With r2SCAN+rVV10, we obtain for BiIn₂SbTe₄ [P2/m, no. 10] a worst-axis ρ_0λ of 354 ×10⁻¹⁶ Ω m².

With r2SCAN+rVV10, we obtain for LiBiI4 [P2/m] a main component V_zz of the EFG tensor at Li of 0.06 ×10²¹ V/m², a η of the EFG at Li of 0.13, a Li quadrupolar coupling constant C_Q (absolute value) of 0.058 MHz, a highest NQR transition frequency for Li of 0.029 MHz, a main component V_zz of the EFG tensor at Bi of -21.7 ×10²¹ V/m² and a η of the EFG at Bi of 0.11.